[PET-OMAD-S (machine-learned potential)] GeTe₂ (germanium ditelluride) (space group I4̄2d, tetragonal): conventional cell volume = 368.3 Å³, number of atoms in the cell = 12
[DFT-r2SCAN] Ga3AlBSb5 (space group R3m): conventional cell volume (hexagonal axes) = 805.3 Å³, number of formula units Z = 3
[DFT-r2SCAN] LaN₄Sr (space group C2, monoclinic): unit-cell volume = 179.4 Å³, number of atoms in the cell = 12, volume per atom = 14.95 Å³
[PET-OMat-S (machine-learned potential)] MoRe (space group R3̄m, rhombohedral): cell volume (hexagonal axes, Z = 3) = 92.71 Å³
[DFT-r2SCAN] BPd (space group Pnma, orthorhombic) (remark: doubtful: it relaxed to a cell whose proportions differ from the given one's by over 8%): cell volume = 85.77 Å³, number of atoms in the cell = 8
[r2SCAN+D4] Se2S3Cl2 (space group C2): volume of the unit cell = 384.2 Å³, number of atoms in the cell = 14
[DFT-HSE06] B5PS4 (space group P3m1): unit cell volume = 149.3 Å³, number of atoms in the cell = 10, volume per atom = 14.93 Å³
[DFT-r2SCAN] SrRhCu2 (space group R-3m): unit cell volume (hexagonal axes) = 240.1 Å³, number of formula units Z = 3
[HISS] HfTa3Sb4 (space group R3): unit cell volume (hexagonal axes) = 478.9 Å³, number of atoms in the cell = 24, volume per atom = 19.95 Å³
[DFT-HSE06] As₃Ga₅N₂ (space group R3m, rhombohedral): unit cell volume (hexagonal axes, Z = 3) = 539.9 Å³
[PET-OMat-S (machine-learned potential)] F₅K₂MoO (space group I4mm, tetragonal): unit-cell volume (18 atoms) = 327.2 Å³
[DFT-PBEsol] PS₂Sc₄Si (space group Cccm, orthorhombic): volume of the conventional unit cell (32 atoms) = 577.6 Å³, volume per atom = 18.05 Å³
[PET-OMat-S (machine-learned potential)] CdMg₄S₄Se (space group I4̄m2, tetragonal): volume of the conventional unit cell = 488.6 Å³, number of atoms in the cell = 20
[DFT-r2SCAN] CaCdCl₂O₂Pb (space group Cm, monoclinic): cell volume = 291.6 Å³, number of atoms in the cell = 14
[vdW-DF-cx] NbF₄ (niobium(IV) fluoride) (space group I4/mmm, tetragonal): unit cell volume (Z = 2) = 135.2 Å³, volume per atom = 13.52 Å³
[DFT (LDA)] Cd3CS (space group Pmmm): unit cell volume (5 atoms) = 96.65 Å³
[DFT (LDA)] Rb2SBr3I3 (space group R3m): unit cell volume (hexagonal axes) = 866.9 Å³, number of formula units Z = 3
[MACE-MPA-0 (machine-learned potential)] Ge₅Si₄Sn (space group R3m, rhombohedral): unit cell volume (hexagonal axes) = 693.3 Å³, number of formula units Z = 3, volume per atom = 23.11 Å³
[DFT (LDA)] half-Heusler titanium cobalt antimonide (space group F4̄3m, cubic): unit cell volume = 191.1 Å³, number of formula units Z = 4
[r2SCAN+rVV10] Al₃As₆In₄LiTe₂ (space group P4̄m2, tetragonal): unit cell volume = 429.3 Å³, number of formula units Z = 1
[SevenNet-0 (machine-learned potential)] galena (lead monosulfide) (space group Fm3̄m, cubic): cell volume (8 atoms) = 217.1 Å³
[DFT-PBEsol] TiAl (titanium monoaluminide) (space group Pnma, orthorhombic): volume of the unit cell = 126.5 Å³, number of formula units Z = 4
[WC] HfSnSi2O8 (space group I-4m2): conventional cell volume = 260.2 Å³, number of atoms in the cell = 24
[HISS] Ca₃Cu₂ (space group Immm, orthorhombic) (remark: doubtful: it relaxed to a cell whose proportions differ from the given one's by over 8%): unit-cell volume (10 atoms) = 292.9 Å³